formula  symmetry  case  theory  remark  result
BaB2O4  #161  n-type carriers  HSE06 + spin-orbit coupling  -  maximum power factor divided by relaxation time at 300 K 3.1 ×10¹⁰ W/(m K² s); maximum power factor divided by relaxation time at 600 K 8.5 ×10¹⁰ W/(m K² s); maximum power factor divided by relaxation time at 900 K 15 ×10¹⁰ W/(m K² s)
DyCuPb  #186  n-type carriers  r²SCAN + spin-orbit coupling  The undoped crystal's own electrons and holes change the coefficient by 10 μV/K or more up to 10²¹ per cm³ at 300 K, up to 10²¹ at 600 K and up to 10²¹ at 900 K, and the second set's often at heavier doping and lower temperature too. Those values hang on the overlap, and on giving electrons and holes the same relaxation time. r2SCAN can close a real gap. In the DFT code and without spin-orbit coupling, HSE06 gives these bands no gap  maximum power factor divided by relaxation time at 300 K 2.1 ×10¹⁰ W/(m K² s); maximum power factor divided by relaxation time at 600 K 8.3 ×10¹⁰ W/(m K² s); maximum power factor divided by relaxation time at 900 K 16 ×10¹⁰ W/(m K² s)
Ru2SbAs3  Pm  electrons  r²SCAN + spin-orbit coupling  The undoped crystal's own electrons and holes change the coefficient by 10 μV/K or more up to 10¹⁸ per cm³ at 300 K, up to 10¹⁹ at 600 K and up to 10²⁰ at 900 K, and the second set's often at heavier doping and lower temperature too. Those values, of which some even have their sign reversed, hang on the gap, and on giving electrons and holes the same relaxation time. r2SCAN usually makes a gap too narrow. HSE06 gives these bands a gap of 0.64 eV  maximum power factor divided by relaxation time at 300 K 12 ×10¹⁰ W/(m K² s); maximum power factor divided by relaxation time at 600 K 38 ×10¹⁰ W/(m K² s); maximum power factor divided by relaxation time at 900 K 66 ×10¹⁰ W/(m K² s)
La2Ti2O5S2  #139  free holes  HSE06 + spin-orbit coupling  -  maximum power factor divided by relaxation time at 300 K 4.5 ×10¹⁰ W/(m K² s); maximum power factor divided by relaxation time at 600 K 16 ×10¹⁰ W/(m K² s); maximum power factor divided by relaxation time at 900 K 35 ×10¹⁰ W/(m K² s)
α-CaAlF5  -  free holes  r²SCAN + spin-orbit coupling  The holes are so heavy that they may hop rather than move in bands, which the calculation assumes  maximum power factor divided by relaxation time at 300 K 9.7 ×10¹⁰ W/(m K² s); maximum power factor divided by relaxation time at 600 K 12 ×10¹⁰ W/(m K² s); maximum power factor divided by relaxation time at 900 K 12 ×10¹⁰ W/(m K² s)
ZnGa2S4  P-42m  holes  HSE06 + spin-orbit coupling  -  peak relaxation-time-normalized power factor at 300 K with S at least 100 μV K⁻¹ in absolute value 23 ×10¹⁰ W/(m K² s)
HfRuIrAl  #216  n-type carriers  HSE06 + spin-orbit coupling  -  maximum power factor divided by relaxation time at 300 K 45 ×10¹⁰ W/(m K² s); maximum power factor divided by relaxation time at 600 K 86 ×10¹⁰ W/(m K² s); maximum power factor divided by relaxation time at 900 K 120 ×10¹⁰ W/(m K² s)
tetragonal WO3  #130  free holes  r²SCAN + spin-orbit coupling  The undoped crystal's own electrons and holes change the coefficient by 10 μV/K or more up to 10¹⁸ per cm³ at 900 K, and the second set's often at heavier doping and lower temperature too. Those values hang on the gap, and on giving electrons and holes the same relaxation time. r2SCAN usually makes a gap too narrow. HSE06 gives these bands a gap of 2.33 eV  maximum power factor divided by relaxation time at 300 K 45 ×10¹⁰ W/(m K² s); maximum power factor divided by relaxation time at 600 K 75 ×10¹⁰ W/(m K² s); maximum power factor divided by relaxation time at 900 K 90 ×10¹⁰ W/(m K² s)